Compound & Space group & Method & Unit cell volume [Å³] & Number of atoms in the cell & Volume per atom [Å³] \\
\hline
InN & F$\bar{4}$3m & DFT (LDA) & 122.3 & 8 & 15.29 \\
ordered PbS$_{0.5}$Se$_{0.5}$ & P4/nmm & r2SCAN+rVV10 & 221.0 & 8 & 27.62 \\